Computed values

According to HSE06+BSE, BaBe2F8Na2 (R-3m) (lattice fixed to that of Na2SrBe2F8) has a binding energy of the lowest direct exciton of 1.475 eV, an energy of the lowest bright exciton of 7.944 eV and a refractive index at 589 nm with excitons of 1.489.

According to HSE06+BSE, tetragonal CHN (at a pressure of 4.5 GPa) has a binding energy of the lowest direct exciton of 2.654 eV, an energy of the lowest bright exciton of 6.074 eV and a refractive index at 589 nm with excitons of 1.783.